Computed values

RPA@r2SCAN gives AuMoV2 in P4/mmm an E_form of -0.1 eV atom⁻¹.
DFT-r2SCAN predicts that ZrMnCu2S4 in I-42m has an E_form of -1.0 eV atom⁻¹.
r2SCAN+U predicts that NpAlLaO6 in P-31c has an E_form of -3.3 eV atom⁻¹.
DFT-HSE06 gives K2Mg(CO3)2 (potassium magnesium carbonate) in R-3m an E_form of -2.0 eV atom⁻¹.
DFT-PBEsol gives SrBaNCl in R3m an E_form of -1.5 eV atom⁻¹.
DFT-r2SCAN gives LaMg2Rh2 in I4/mmm an E_form of -0.5 eV atom⁻¹.
DFT-r2SCAN gives LiTiSnP3O12 in R3c an E_form of -2.5 eV atom⁻¹.
BEEF-vdW gives cadmium silicon phosphide chalcopyrite an E_form of -0.2 eV atom⁻¹. When it is measured, the formation enthalpy is -108.8 kJ/mol.
optB86b-vdW gives SnCuNi2 in Pmmm (remark: doubtful: it includes the strain energy of another functional's geometry) an E_form of -0.1 eV atom⁻¹.
r2SCAN+rVV10 gives Y2Br3 (yttrium sesquibromide) in C2/m an E_form of -1.8 eV atom⁻¹.
LAK gives WVTa2C3 in Cm (remark: doubtful: it includes the strain energy of another functional's geometry) an E_form of -0.5 eV atom⁻¹.
r2SCAN+D3(BJ)-ATM predicts that ordered InP0.25As0.25Sb0.5 in P3m1 has an E_form of -0.2 eV atom⁻¹.
r2SCAN+rVV10 gives ZrCuRbTeS2 in Cmcm an E_form of -1.3 eV atom⁻¹.
DFT-r2SCAN predicts that cubic barium fluoride has an E_form of -4.2 eV atom⁻¹. In the lab, BaF2 (Fm-3m) shows a formation enthalpy of -287.9 kcal/mol (298 K).
DFT-PBEsol gives CuNiZn2Ge in P2/c (2 + 2 superlattice) an E_form of -0.2 eV atom⁻¹.
vdW-DF-cx gives Sc2B3N5 in Imm2 (remark: doubtful: it includes the strain energy of another functional's geometry) an E_form of -1.5 eV atom⁻¹.